DFT results

orthorhombic ReWNb₂S₈ (space group #25), Pmm2 ordered phase, 57% dissimilar pairs by r2SCAN+rVV10 -> volume 18.6 Å³ per atom
Y6FeSi2S14 (space group P3) by r²SCAN (remark: without LO-TO splitting) -> highest zone-center phonon 564 cm⁻¹